Computed values

## AuAg2 in #71
optB88-vdW results
unit cell volume: 106.0 Å³
number of formula units Z: 2

## RbBaAlF6 in #216
r2SCAN results
unit-cell volume: 543.6 Å³
number of atoms in the cell: 36
volume per atom: 15.10 Å³

## HfSi3C4 in P3m1
GFN1-xTB (tight binding) results
unit-cell volume: 100.4 Å³
number of atoms in the cell: 8
volume per atom: 12.55 Å³

## Nb2Ir3 in #71
mBEEF results
unit cell volume (10 atoms): 150.7 Å³

## Cs2RbMnO4 in #44
r2SCAN results
volume of the conventional unit cell (16 atoms): 363.5 Å³
volume per atom: 22.72 Å³

## TiNi2Zn in #47
PET-OMat-S (machine-learned potential) results
unit cell volume: 51.23 Å³
number of formula units Z: 1

## Au2AgAl in #166
BEEF-vdW results
unit cell volume (hexagonal axes, Z = 3): 217.6 Å³

## In2Al in #139
PBE results
unit-cell volume: 144.2 Å³
number of atoms in the cell: 6

## K2MgZrS4 in P2/m
PBEsol results
cell volume V: 180.0 Å³
number of formula units Z: 1
volume per atom: 22.50 Å³

## ZnBiInS4 in Imma
r2SCAN results
conventional cell volume: 651.8 Å³
number of atoms in the cell: 28

## Hf3Pt in #194
SevenNet-0 (machine-learned potential) results
volume of the unit cell: 160.3 Å³
number of atoms in the cell: 8

## MoO2 in #12
MACE-MPA-0 (machine-learned potential) results
conventional cell volume (18 atoms): 235.6 Å³